* Ca3Ga2P4 (space group C2/c), substitutional europium on the calcium site, 4e site, x = 0, y = 0.1, z = 0.25, in the growth limit that most favours the defect: r2SCAN with HSE06 band edges defect formation energy ΔHD,q (q = +2, EF = EV) 0.77 eV, defect formation energy ΔHD,q (q = +1, EF = EV) -0.06 eV, defect formation energy ΔHD,q (q = 0, EF = EV) 0.11 eV, defect formation energy ΔHD,q (q = -1, EF = EV) 1.91 eV
* spinel magnesium indium sulfide, substitutional tin on the indium site, at the chemical potential limit most favorable to the defect: r2SCAN with HSE06 band edges defect formation energy ΔHD,q (q = +1, EF = EV) -1.52 eV, defect formation energy ΔHD,q (q = -1, EF = EV) 2.88 eV
* PdSO4 (space group C2/c), Co on Pd's site, in the growth that favours it most: r2SCAN with HSE06 band edges (remark: further charges may be stable) defect formation energy ΔHD,q (q = 0, EF = EV) 0.53 eV, defect formation energy ΔHD,q (q = -1, EF = EV) 4.47 eV
* chalcopyrite AgGaS2 (space group I-42d), interstitial Ga, in the growth that favours it most: r2SCAN with HSE06 band edges (remark: further charges may be stable) defect formation energy ΔHD,q (q = +2, EF = EV) 0.63 eV, defect formation energy ΔHD,q (q = +1, EF = EV) 1.17 eV, defect formation energy ΔHD,q (q = 0, EF = EV) 3.39 eV
* Cu2HgGeSeS3 (space group Cm), substitutional lithium on the mercury site, at the chemical potential limit most favorable to the defect: r2SCAN with HSE06 band edges defect formation energy ΔHD,q (q = 0, EF = EV) 0.65 eV, defect formation energy ΔHD,q (q = -1, EF = EV) 0.69 eV
* SnGeS3 (space group P21/c), F on S's site, site 4e at 0.05 0.68 0.92, in the growth that favours it most: r2SCAN+rVV10 with HSE06 band edges defect formation energy ΔHD,q (q = +1, EF = EV) -0.19 eV, defect formation energy ΔHD,q (q = -1, EF = EV) 1.62 eV
* Cd4ZnTe5 (space group R3m), tellurium-on-cadmium antisite defect, Wyckoff site 3a, (x, y, z) = (0, 0, 0.2), atomic chemical potentials minimizing the defect formation energy: r2SCAN+rVV10 with HSE06 band edges defect formation energy ΔHD,q (q = +2, EF = EV) 0.92 eV, defect formation energy ΔHD,q (q = +1, EF = EV) 1.06 eV, defect formation energy ΔHD,q (q = 0, EF = EV) 1.51 eV, defect formation energy ΔHD,q (q = -1, EF = EV) 2.58 eV, defect formation energy ΔHD,q (q = -2, EF = EV) 3.79 eV
* MgHg2S3 (space group Imm2), magnesium vacancy defect, at the chemical potential limit most favorable to the defect: r2SCAN+rVV10 with HSE06 band edges defect formation energy ΔHD,q (q = +4, EF = EV) -0.73 eV, defect formation energy ΔHD,q (q = +3, EF = EV) 0.00 eV, defect formation energy ΔHD,q (q = +2, EF = EV) 0.15 eV, defect formation energy ΔHD,q (q = +1, EF = EV) 1.28 eV, defect formation energy ΔHD,q (q = 0, EF = EV) 1.72 eV, defect formation energy ΔHD,q (q = -1, EF = EV) 3.19 eV
* Zn2GaPN4 (space group I-4), substitutional aluminum on the zinc site, 2a site at x = 0, y = 0, z = 0, in equilibrium with the competing phases the host would decompose into: r2SCAN with HSE06 band edges defect formation energy ΔHD,q (q = +1, EF = EV) -1.96 eV, defect formation energy ΔHD,q (q = 0, EF = EV) 1.88 eV
* MgSnAsP (space group I2_12_12_1), substitutional oxygen on the phosphorus site, at the chemical potential limit most favorable to the defect: r2SCAN+rVV10 with HSE06 band edges defect formation energy ΔHD,q (q = +1, EF = EV) 2.17 eV, defect formation energy ΔHD,q (q = 0, EF = EV) 2.78 eV, defect formation energy ΔHD,q (q = -1, EF = EV) 3.72 eV
* K2(OH)Br (space group P21/m), interstitial H, in the growth that favours it most: r2SCAN with HSE06 band edges defect formation energy ΔHD,q (q = +1, EF = EV) -1.78 eV, defect formation energy ΔHD,q (q = 0, EF = EV) 1.64 eV, defect formation energy ΔHD,q (q = -1, EF = EV) 6.13 eV
* YCuTe2 (space group P3m1), Mg on Y's site, in the growth that favours it most: r2SCAN+rVV10 with HSE06 band edges defect formation energy ΔHD,q (q = 0, EF = EV) 0.56 eV, defect formation energy ΔHD,q (q = -1, EF = EV) 0.58 eV